## MnNi₇ (Fm3̄m)
DFT (r2SCAN) results
average energy of a set of vacancies: 1.70 eV